YMg₂Zn₂ (I4/mmm, tetragonal) by r2SCAN -> closest Zn–Zn contact distance 2.41 Å, Mg–Zn nearest-neighbor distance 2.76 Å, Y–Zn nearest-neighbor distance 3.19 Å
C₁₅H₁₀Cl₄N₂O₅ (P-1, triclinic) by r2SCAN+rVV10 -> H–O nearest-neighbor distance 0.97 Å, H–N nearest-neighbor distance 1.05 Å, C–H nearest-neighbor distance 1.08 Å, C–O nearest-neighbor distance 1.21 Å, C–N nearest-neighbor distance 1.33 Å, closest C–C contact distance 1.38 Å
Na2InPuI6 (R3) by r2SCAN+rVV10 -> Pu–I nearest-neighbor distance 3.10 Å, Na–I nearest-neighbor distance 3.15 Å, In–I nearest-neighbor distance 3.34 Å
CeBr₃Cl (C2/m, monoclinic) by r2SCAN+rVV10 -> Ce–Br nearest-neighbor distance 2.66 Å, Ce–Cl nearest-neighbor distance 2.70 Å